V2Ni5Ru [Pbam] / DFT (r2SCAN) / energy above hull: 14 meV/atom / cohesive energy: 5.07 eV/atom / states at Fermi level: 0.41 per eV per atom / unenhanced Sommerfeld coefficient: 7.68 mJ/(mol K²) / density: 9.11 g/cm³